KRh2Pb2 (space group I4/mmm, No. 139) by DFT-PBE -> net spin moment 0.0 Bohr magnetons per atom
cubic perovskite cesium manganese trifluoride by r2SCAN+U -> net spin moment 0.0 Bohr magnetons per atom
Li8Ta8OS15 (space group Cm, No. 8) by DFT-r2SCAN -> net spin moment 0.0 Bohr magnetons per atom
AcAl2 (space group P63/mmc, No. 194) by DFT-r2SCAN -> net spin moment 0.0 Bohr magnetons per atom
α-lithium hexafluorovanadate(III) by r2SCAN+U (remark: the magnetic order is undecided) -> net spin moment 0.2 Bohr magnetons per atom
K3Be4(P3O10)(PO4)2 (space group C2, No. 5) by r2SCAN+rVV10 -> net spin moment 0.0 Bohr magnetons per atom
potassium hexabromotitanate (space group P21/c, No. 14) by r2SCAN+rVV10 -> net spin moment 0.0 Bohr magnetons per atom
Sr4Zr3(CN2)10 (space group P21212, No. 18) by DFT-r2SCAN -> net spin moment 0.0 Bohr magnetons per atom
TiCoBe4 (space group Cmmm, No. 65) by DFT-r2SCAN -> net spin moment 0.0 Bohr magnetons per atom
HoSbTe (space group P4/nmm, No. 129) by r2SCAN+rVV10 (remark: 4f moments left out) -> net spin moment 0.0 Bohr magnetons per atom
ytterbium(II) bromide (space group Pnma, No. 62) by r2SCAN+rVV10 -> net spin moment 0.0 Bohr magnetons per atom
TiTa4 (space group I4/m, No. 87) by DFT-r2SCAN -> net spin moment 0.0 Bohr magnetons per atom
LiBeBO3 (space group P63/m, No. 176) by DFT-r2SCAN -> net spin moment 0.0 Bohr magnetons per atom
La3Au3Sb4 (space group I-43d, No. 220) by DFT-r2SCAN -> net spin moment 0.0 Bohr magnetons per atom
K2ReI6 (space group P4/mnc) by r2SCAN+rVV10 -> net spin moment 0.0 Bohr magnetons per atom
Ca3VN3 (space group Cmcm) by DFT-PBE -> net spin moment 0.0 Bohr magnetons per atom
Cs2I3 (space group P-3m1, No. 164) by r2SCAN+rVV10 -> net spin moment 0.0 Bohr magnetons per atom
NiHfS2 (space group Pnma, No. 62) by DFT-r2SCAN -> net spin moment 0.0 Bohr magnetons per atom
LiBeSi (space group P-6m2, No. 187) by DFT-r2SCAN -> net spin moment 0.0 Bohr magnetons per atom
LiCuMgS2 (space group P2/m) by r2SCANh -> net spin moment 0.0 Bohr magnetons per atom
ordered CsBr0.5Cl2.5 (space group P21/c, No. 14) by DFT-HSE06 -> net spin moment 0.0 Bohr magnetons per atom
TlLaHf2S6 (space group P21/m, No. 11) by r2SCAN+rVV10 -> net spin moment 0.0 Bohr magnetons per atom
OsAsS (space group Fdd2, No. 43) by DFT-r2SCAN -> net spin moment 0.0 Bohr magnetons per atom
Cs2LiAcCl6 (space group Fm-3m) by r2SCAN+rVV10 -> net spin moment 0.0 Bohr magnetons per atom
TaSiAs (space group P4/nmm, No. 129) by r2SCAN+rVV10 -> net spin moment 0.0 Bohr magnetons per atom
NaNiH3 (space group Pm-3m) by DFT-r2SCAN -> net spin moment 0.0 Bohr magnetons per atom
Sc3Ir2 (space group R-3, No. 148) by DFT-r2SCAN -> net spin moment 0.0 Bohr magnetons per atom
CsTl2LaO5 (space group P4/mmm) by DFT-r2SCAN -> net spin moment 0.0 Bohr magnetons per atom
TlVTeO5 (space group P1) by DFT-r2SCAN -> net spin moment 0.0 Bohr magnetons per atom
LaNi (space group Cmcm, No. 63) by DFT-PBE -> net spin moment 0.0 Bohr magnetons per atom
C14 TaMn2 by DFT-r2SCAN -> net spin moment 0.0 Bohr magnetons per atom
sodium hexachlorotitanate(III) (space group Pmma, No. 51) by DFT-r2SCAN -> net spin moment 0.1 Bohr magnetons per atom